SevenNet-l3i5 (machine-learned potential) run on LaPb3 in R-3m finished: unit-cell volume (hexagonal axes, 12 atoms) = 368.7 Å³, volume per atom = 30.72 Å³
DFT-r2SCAN run on sodalite-type Cd₄Al₆O₁₂S finished: unit-cell volume (Z = 2) = 691.4 Å³
MACE-MPA-0 (machine-learned potential) run on ordered Rb₀.₅K₁.₅NaP in P3m1 finished: unit-cell volume (8 atoms) = 250.1 Å³
DFT-PBEsol run on ZrCo₂P₂ in P3̄m1 finished: unit-cell volume (Z = 1) = 68.43 Å³
DFT-r2SCAN run on TaNbP₂ in Imm2 finished: unit-cell volume = 126.7 Å³, number of formula units Z = 2, volume per atom = 15.84 Å³
DFT-PBE run on NaSbS₂ in Pnma finished: unit-cell volume (16 atoms) = 413.4 Å³
r2SCAN+rVV10 run on Cs₂KAlCl₆ in Fm3̄m finished: unit-cell volume = 1169 Å³, number of atoms in the cell = 40
PET-OMat-S (machine-learned potential) run on TaNbAl₂ in Fm3̄m finished: unit-cell volume = 269.5 Å³, number of formula units Z = 4
DFT-r2SCAN run on Mn₄BeAlB₄ in Pmmm finished: unit-cell volume (Z = 1) = 90.10 Å³
DFT-r2SCAN run on Ca₃Pd₆Ga₂ in Im3̄m finished: unit-cell volume (44 atoms) = 859.3 Å³, volume per atom = 19.53 Å³
DFT-r2SCAN run on Zr₈C₃N₂ in C2/m finished: unit-cell volume = 407.2 Å³, number of atoms in the cell = 26
rVV10 run on HfSeS4 in P-1 finished: unit-cell volume = 135.0 Å³, number of formula units Z = 1